First-principles data

Compound; Space group; System; Method; Remark; Result
Cd3ZnTe4; P-43m; electrons; r2SCAN + spin-orbit coupling; -; "thermoelectric power (TEP) at 600 K with doping of 1e+18 per cubic centimetre -290 uV/K; thermoelectric power (TEP) at 600 K with doping of 1e+19 per cubic centimetre -123 uV/K"
SbGa3Se4Te2; #8; -0.8% uniaxial deformation along [100]; HSE06; -; theoretical bandgap energy 1.36 eV
CaMg2Ga6; #191; -; r2SCAN; -; Fermi-level density of states 0.34 per eV per atom
Sr2Zn5Sn3; #72; -; r2SCAN; -; "Re(ε) at 633 nm 6.4; imaginary part of the dielectric constant at a wavelength of 633 nm 26"
Ba3CrNp2O9; P-3m1; -; r2SCAN; -; on-site magnetic moment m_Cr -2.40 μB
Gd4Hf3O12; P-1; -; r2SCAN; -; "Gd RMS displacement per axis at 0 K 0.030 Å; Hf RMS displacement per axis at 0 K 0.027 Å; O RMS displacement per axis at 0 K 0.054 Å"
tetragonal MgF2; -; Li_i defect, at the defect's most favorable μ limit; r2SCAN with HSE06 band edges; further charges may be stable; defect formation energy ΔHD,q (q = +1, EF = EV) -6.10 eV
Sb4Se3S3; #26; Sn_Sb defect, Wyckoff 2b, (x, y, z) = (0.5, 0.42, 0.94); r2SCAN+rVV10 with HSE06 band edges; further charges may be stable; PL FWHM (300 K, electron capture, initial charge 0) 0.30 eV
CaGeN2 (100)/scandium(III) sulfide (001) heterointerface; -; -; r2SCAN+rVV10 with HSE06 band edges; -; "valence band discontinuity ΔEv (positive if higher in CaGeN2) -0.0607 eV; conduction band discontinuity ΔEc (positive if higher in CaGeN2) 2.02 eV"
CuTe; #12; -; r2SCAN; -; density of states at the Fermi level with spin-orbit coupling 0.49 per eV per atom
SrCu2AlSi; #44; -; r2SCAN; -; "CIELAB lightness L* 75; a* 1; CIE 1976 b* coordinate -3; C* value in CIELAB color space 3"
NpBeP; #194; -; r2SCAN; -; "Re(ε) at 633 nm 0.26; imaginary part of the dielectric constant at a wavelength of 633 nm 18"